Simulation summary

lead zinc sulfide (Pb4ZnS5) [No. 166] | DFT-LDA (remark: doubtful: the gap is so narrow that the bands may be crossed or inverted) | calculated band gap: 0.09 eV